Computed values

crystal & symmetry & theory & remark & result \\
\hline
Ca$_{2}$Al$_{2}$GeO$_{7}$ & P-42$_{1}$m & DFT-r2SCAN & - & total magnetization per formula unit 0.00 μ_B \\
BaSi$_{7}$ & C2/m & r2SCAN+rVV10 & - & magnetic moment 0.00 μB per formula unit \\
Mg$_{3}$HgS$_{4}$ & P-43m & DFT-HSE06 & - & magnetic moment 0.00 μB/formula unit \\
IrCoGe2 & Fm-3m & SCAN+rVV10 & another spin order may be lower & net moment 1.76 μB/formula unit \\
Nb$_{8}$NiBeSi$_{2}$ & P422 & DFT-r2SCAN & - & total spin moment 0.00 μB/formula unit \\
KNaSr$_{8}$Sn$_{2}$Se$_{6}$S$_{2}$ & Pmmn & DFT-r2SCAN & - & total spin moment 0.00 μB/formula unit \\
CuSiO$_{3}$ & Pmma & DFT (LDA) & not the ground state & magnetic moment per formula unit 0.99 μB \\
Ru2Co11NiZn2 & I4/mmm & DFT-PBEsol & another spin order may be lower & magnetic moment 12.08 μB/formula unit \\
C$_{22}$H$_{30}$MnN$_{12}$O$_{8}$ & P-1 & r2SCAN+rVV10 & - & total magnetic moment 5.00 μB per formula unit \\
ZnAlAsSe & Pmm2 & DFT-r2SCAN & - & magnetic moment 0.00 μB/formula unit \\
Sr2SiO4 & Imma & DFT-r2SCAN & - & magnetic moment 0.00 μB per formula unit \\
LiCu$_{3}$O$_{4}$ & C2/m & r2SCAN+rVV10 & - & magnetic moment per formula unit 0.00 μB \\
MgSbF$_{5}$ & P4/n & DFT-r2SCAN & - & net moment per formula unit 0.00 μB \\
Zn$_{4}$Ta$_{2}$O$_{9}$ & P-3c1 & DFT-HSE06 & - & total spin moment 0.00 μB per formula unit \\
vacancy-ordered double perovskite Cs$_{2}$TeCl$_{6}$ & - & rev-vdW-DF2 & - & total magnetization per formula unit 0.00 μ_B \\
TbMgAlTe4 & Pnma & r2SCAN+rVV10 & 4f moments left out & magnetic moment 0.00 μB/formula unit \\